{"compound": "Sr2Co(OH)6", "space_group": "P21/c", "method": "r²SCAN+U", "remark": "without LO-TO splitting", "highest-frequency Γ mode without LO–TO splitting [1/cm]": 3706}
{"compound": "sodium silver fluoride (NaAg3F6)", "space_group": "Amm2, orthorhombic", "method": "r²SCAN + spin-orbit coupling", "E_MCA [meV per magnetic atom]": 0.31}